Simulation summary

* monoclinic Cu₂MgO₄Ti (C2/m, monoclinic): r2SCAN+U volume of the conventional unit cell (Z = 2) 181.6 Å³
* monoclinic LiNaNi₂O₄ (C2/m, monoclinic): PET-OMat-S (machine-learned potential) volume of the conventional unit cell (16 atoms) 151.6 Å³